When triclinic Bi₂MgTiO₆ (bismuth magnesium titanate) (P1, no. 1) is calculated with r2SCAN, the E above hull is 25 meV per atom, the cohesive energy is 5.04 eV/atom, the density is 7.12 g/cc and the heat of formation with spin-orbit effects included is -2.151 eV/atom. We ran r2SCAN+rVV10 on orthorhombic BNH₂Br₂ (Cmc2₁, no. 36) and found that its E above hull is 44 meV per atom, its cohesive energy is 3.81 eV/atom and its density is 3.14 g/cc. We ran r2SCAN on monoclinic RhPTe (P2₁/c, no. 14) and found that its E above hull is 16 meV per atom, its cohesive energy is 4.29 eV/atom, its density is 7.51 g/cc and its heat of formation with spin-orbit effects included is -0.587 eV/atom. When orthorhombic CsNaGeF₆ (Pbcm, no. 57) is calculated with r2SCAN, the E above hull is 1 meV per atom, the cohesive energy is 4.19 eV/atom and the density is 3.94 g/cc. When trigonal BaRhSbO₆ (P312, no. 149) is calculated with r2SCAN, the E above hull is 50 meV per atom, the cohesive energy is 4.67 eV/atom, the density is 5.48 g/cc and the heat of formation with spin-orbit effects included is -1.663 eV/atom. We ran r2SCAN+U on cubic TbCu₃Fe₄O₁₂ (Im3̄, no. 204) (remark: 4f levels left out) and found that its E above hull is 19 meV per atom, its density is 6.35 g/cc and its net magnetisation without the 4f contribution is 0.00 μB per formula unit. When monoclinic RuSbO₄ (P2/c, no. 13) is calculated with r2SCAN, the E above hull is 79 meV per atom, the cohesive energy is 4.64 eV/atom, the density is 7.10 g/cc and the heat of formation with spin-orbit effects included is -1.270 eV/atom. When orthorhombic ordered Sn₀.₇₅Ge₀.₂₅Se (Pmn2₁, no. 31) is calculated with r2SCAN+rVV10, the E above hull is 55 meV per atom, the cohesive energy is 3.52 eV/atom, the density is 5.86 g/cc and the heat of formation with spin-orbit effects included is -0.356 eV/atom.